When NaB3N (space group P-3m1) is calculated with r²SCAN, harmonic, the high-to-low edge ratio of the lowest-lying vibrational band gap at the r2SCAN level (1 if no gap opens) is 1.16, the zero-point energy (r2SCAN) is 113.9 meV per atom and the S_vib(298 K, r2SCAN) is 52.5 J/(mol K).
We ran r²SCAN+rVV10, harmonic on Ba(O2)2 (space group R-3m) and found that its high-to-low edge ratio of the lowest-lying vibrational band gap at the r2SCAN level (1 if no gap opens) is 1.29, its zero-point energy (r2SCAN) is 56.5 meV per atom and its S_vib(298 K, r2SCAN) is 138.5 J/(mol K).